| Crystal | Symmetry | System | Theory | Remark | Result |
|---|---|---|---|---|---|
| Ag1 Al1 Se4 Zn2 | I-42m, No. 121 | - | r2SCAN+rVV10 | - | computed band gap 1.66 eV |
| As2 Pt1 Si3 | P1, No. 1 | - | DFT-r2SCAN | - | average longitudinal optical (LO) phonon energy 37 meV |
| Ra6Ru3O12Cl2 | P-3m1 | 99Ru Mössbauer spectrum | DFT-r2SCAN | - | average isomer shift relative to Ru metal -0.04 mm/s |
| Be1 Cd2 O3 | Cmc2_1, No. 36 | vanadium-for-Cd substitution, under the most favorable growth conditions for the defect | r2SCAN with HSE06 band edges | further charges may be stable | defect formation energy at the valence band maximum (q = +3) -5.20 eV; defect formation energy at the valence band maximum (q = +2) -4.00 eV |
| AlxGa1−xAs (x = 0.875)/Ge heterojunction, pseudomorphic on Al0.875Ga0.125As(110) | - | - | HSE06 with spin–orbit coupling | - | valence-band offset (first layer minus the second layer) -1.186 eV; computed energy gap of the first layer 1.983 eV; computed energy gap of the second layer 0.673 eV |
| Sr2NbVO6 | I4/m | - | r2SCAN+U | without LO-TO splitting | highest phonon wavenumber at q = 0 (without LO–TO splitting) 805 cm^-1 |
| Ca2 O10 Si2 Ti1 Zr1 | P-1, No. 2 | Si monovacancy, under the most favorable growth conditions for the defect | r2SCAN with HSE06 band edges | further charges may be stable | defect formation energy at the valence band maximum (q = -2) 10.12 eV; defect formation energy at the valence band maximum (q = -3) 12.30 eV; defect formation energy at the valence band maximum (q = -4) 14.84 eV |
| Ga1 Pd5 Y1 | P4/mmm, No. 123 | - | DFT-r2SCAN | - | mean atoms-in-molecules (AIM) basin volume for Y 13.2 Å³; mean atoms-in-molecules (AIM) basin volume for Pd 18.6 Å³; mean atoms-in-molecules (AIM) basin volume for Ga 11.6 Å³ |
| amorphous Si0.09Se0.91 | - | - | r2SCAN+rVV10 | a learned potential made the glass | harmonic heat capacity at 100 K 0.230 J/(g K); harmonic heat capacity at 150 K 0.271 J/(g K); harmonic heat capacity at 200 K 0.293 J/(g K); harmonic heat capacity at 250 K 0.306 J/(g K); harmonic heat capacity at 300 K 0.314 J/(g K); harmonic heat capacity at 400 K 0.323 J/(g K) |
| C14H11CrNO2 | P-1 | - | r2SCAN+rVV10 | - | effective mass of holes in a direction inclined at 24° to [1−10] 17 m_0; m* of holes at 12° from the c-axis 30 m_0 |
| Ag1 Er1 Sn1 | P6_3mc, No. 186 | - | DFT-r2SCAN | - | bulk modulus 81 GPa |
| A-site-ordered perovskite AgCu3V4O12 | - | - | DFT-r2SCAN | - | Ag magnetic moment 0.03 Bohr magnetons; Cu magnetic moment 0.48 Bohr magnetons; V magnetic moment -0.53 Bohr magnetons; O magnetic moment 0.10 Bohr magnetons |
| CuBe2GaTe4 | I-4 | (102) surface | DFT-r2SCAN | - | E_surf 0.41 J/m^2 |
| Au3 Ge1 Sr2 | Pmm2, No. 25 | - | DFT-r2SCAN | - | 400–700 nm absorption cross section per volume of a sphere in water in the small-particle limit 21 μm²/μm³; 700–1350 nm absorption cross section per volume of a sphere in water in the small-particle limit 12 μm²/μm³ |
| Ag2 Ge1 O3 | P2_12_12_1, No. 19 | - | DFT-r2SCAN | - | static εr 9.6 |
| In2 N4 Sn1 Zn1 | Pmn2_1, No. 31 | - | an estimate of the branch point (r2SCAN) | - | charge neutrality level above the VBM 1.32 eV |